Calculated properties

| Formula | Symmetry | Functional | DOS at E_F with SOC [per eV per atom] | E_coh (SOC) [eV/atom] |
|---|---|---|---|---|
| Co2Pt3Zn | P4/mmm | DFT (r2SCAN) | 0.57 | 4.63 |